Computed values

CsMnPaSe$_{3}$ (Cmcm) was studied in r²SCAN+rVV10, where its net moment equals 0.5 μB per atom.

Within r²SCAN, LiMg$_{3}$B$_{8}$C$_{8}$ (P2) is found to have a net moment of 0.0 μB per atom.